First-principles data

Sr3AsP (R-3) / optB88-vdW / unit cell volume (hexagonal axes) 1069 Å³ / number of formula units Z 6
Y4N2Te3 (C2/m) / GGA-PBEsol / unit cell volume 449.8 Å³ / number of atoms in the cell 18
Cd2GeSiN4 (I-42m) / GGA-PBEsol / unit cell volume 197.7 Å³ / number of formula units Z 2 / volume per atom 12.36 Å³
Ba-Ca-Bi compound BaCa2Bi3 (P63/mcm) / rev-vdW-DF2 / unit cell volume 903.8 Å³ / number of formula units Z 4 / volume per atom 37.66 Å³
La4Ag2O (lanthanum silver oxide) (I4/mmm) / HSE / unit cell volume (Z = 2) 387.8 Å³
Ti2Ge2SbTe (P4/nmm) / r²SCAN / unit cell volume (Z = 2) 242.4 Å³ / volume per atom 20.20 Å³
Sc-Ir-Zn compound Sc4IrZn (F-43m) / r²SCAN / unit cell volume 1956 Å³ / number of formula units Z 16 / volume per atom 20.37 Å³
MgCr2B6 (magnesium chromium boride) (Immm) / r²SCAN / unit cell volume 160.9 Å³ / number of formula units Z 2 / volume per atom 8.940 Å³